orthorhombic NiAl$_2$Cu$_3$ (Pmmm)
functional: DFT (LDA)
unit cell volume (6 atoms): 69.10 Å³
volume per atom: 11.52 Å³

monoclinic Cu$_3$Al$_2$GaO$_6$ (C2/m)
functional: DFT-PBEsol
unit cell volume: 246.3 Å³
number of atoms in the cell: 24

orthorhombic Sc$_2$Pt$_4$SiGe (Amm2)
functional: PET-OMAD-S (machine-learned potential)
unit cell volume: 255.2 Å³
number of formula units Z: 2
volume per atom: 15.95 Å³

orthorhombic CdZn$_2$S$_3$ (Imm2)
functional: PET-MAD-S 1.6 (machine-learned potential)
unit cell volume (Z = 2): 255.8 Å³

tetragonal Zr$_2$TiO$_6$ (P4$_2$/mnm)
functional: DFT-HSE06
unit cell volume (Z = 2): 214.0 Å³
volume per atom: 11.89 Å³

trigonal PdPtSn$_2$ (P$\bar{3}$m1)
functional: DFT-PBEsol
unit cell volume: 79.61 Å³
number of atoms in the cell: 4
volume per atom: 19.90 Å³

O3-sodium cobalt oxide
functional: DFT (LDA)
unit cell volume (hexagonal axes, Z = 3): 106.7 Å³

rhombohedral La$_3$Mn$_2$Sb$_3$O$_{14}$ (R$\bar{3}$m)
functional: r²SCAN+U
unit cell volume (hexagonal axes, 66 atoms): 883.1 Å³

tetragonal Sc$_2$Pt$_2$In (P4/mbm)
functional: DFT-PBE
unit cell volume: 194.0 Å³
number of atoms in the cell: 10

trigonal ordered Cd$_{0.5}$Zn$_{0.5}$Se (P3m1)
functional: CHGNet 0.3.0 (machine-learned potential)
unit cell volume (4 atoms): 106.3 Å³

hexagonal SrMgPt (P$\bar{6}$2m)
functional: DFT-r2SCAN
unit cell volume (9 atoms): 215.7 Å³

triclinic C$_{10}$H$_{13}$IO$_5$S (P$\bar{1}$)
functional: r²SCAN+rVV10
unit cell volume: 621.0 Å³
number of formula units Z: 2

tetragonal La$_3$Cu$_2$ (P4/mbm)
functional: DFT-r2SCAN
unit cell volume: 269.0 Å³
number of atoms in the cell: 10
volume per atom: 26.90 Å³

tetragonal Ni$_9$Cu$_2$Ga (P4/mmm)
functional: DFT-r2SCAN
unit cell volume (12 atoms): 129.8 Å³

Tl3USe3 (#11)
functional: r²SCAN+rVV10
unit cell volume (14 atoms): 448.0 Å³
volume per atom: 32.00 Å³

alpha-germanium telluride
functional: DFT-r2SCAN
unit cell volume (hexagonal axes, Z = 3): 167.6 Å³
volume per atom: 27.94 Å³

SrAuSi (P-6m2)
functional: DFT-r2SCAN
unit cell volume (3 atoms): 73.59 Å³

monoclinic Cu$_3$POSe$_3$ (Cm)
functional: DFT-r2SCAN
unit cell volume (16 atoms): 301.7 Å³

monoclinic TlMnBr$_6$ (C2/m)
functional: r²SCAN+U+rVV10
unit cell volume (Z = 2): 471.0 Å³

triclinic Be$_2$(BO$_3$)(OH)·H$_2$O (P1)
functional: r²SCAN+rVV10
unit cell volume (Z = 1): 88.77 Å³

monoclinic AuAlS$_2$ (P2/c)
functional: DFT-r2SCAN
unit cell volume: 150.5 Å³
number of formula units Z: 2
volume per atom: 18.81 Å³

CuAuSeS3 (P21/m)
functional: DFT-r2SCAN
unit cell volume: 246.6 Å³
number of atoms in the cell: 12

rhombohedral LiTlRu$_2$O$_8$ (R$\bar{3}$)
functional: DFT-r2SCAN
unit cell volume (hexagonal axes, Z = 3): 533.5 Å³

monoclinic Y$_2$CuO$_2$I$_3$ (P2$_1$/m)
functional: r²SCAN+rVV10
unit cell volume (Z = 2): 396.5 Å³

cubic Nb$_6$BiSb (Pm$\bar{3}$)
functional: MS1
unit cell volume (8 atoms): 148.6 Å³

BaMg5Hg2 (Immm)
functional: MACE-MPA-0 (machine-learned potential)
unit cell volume: 429.7 Å³
number of atoms in the cell: 16

tetragonal Cd$_2$TeSe (P$\bar{4}$m2)
functional: r²SCAN+rVV10
unit cell volume: 125.7 Å³
number of formula units Z: 1
volume per atom: 31.42 Å³

orthorhombic strontium hafnate (SrHfO$_3$) (Pnma)
functional: r²SCAN+rVV10
unit cell volume: 270.6 Å³
number of atoms in the cell: 20

orthorhombic MgZrCo (Cmcm)
functional: DFT-r2SCAN
unit cell volume: 220.6 Å³
number of formula units Z: 4

orthorhombic CaPdIn$_2$ (Cmcm)
functional: DFT-PBEsol
unit cell volume: 354.3 Å³
number of atoms in the cell: 16

tetragonal LuNi$_2$Ge$_2$ (I4/mmm)
functional: MACE-MPA-0 (machine-learned potential)
unit cell volume (10 atoms): 158.0 Å³

orthorhombic Ag$_2$TiSeTe$_2$ (Cmc2$_1$)
functional: HISS+SOC
unit cell volume: 710.1 Å³
number of formula units Z: 4
volume per atom: 29.59 Å³